O$_9$PdV$_3$ (C2/c, No. 15) by r2SCAN meta-GGA -> energy above hull 41 meV/atom, cohesive energy 5.42 eV/atom, density 3.35 g/cm³
AsPd$_2$SbSr (I4/mmm, No. 139) by r2SCAN meta-GGA -> interband ε2 (0.5 eV) 48, interband ε2 (0.75 eV) 30, interband ε2 (1 eV) 33, interband ε2 (1.25 eV) 18, interband ε2 (1.5 eV) 16, interband ε2 (2 eV) 9.3
Au$_3$Ru (Pm$\bar{3}$m, No. 221), lattice parameters set to RuPt$_3$ values by HSE06 hybrid DFT -> density of states within about 0.2 eV of the Fermi level 0.798 states/eV per atom, mean Fermi velocity 3.834 10⁵ m/s
Cd$_2$S$_3$Sn$_4$Te$_3$ (P3m1, No. 156) by mBEEF (remark: doubtful: it includes the strain energy of another functional's geometry) -> formation energy -0.29 eV/atom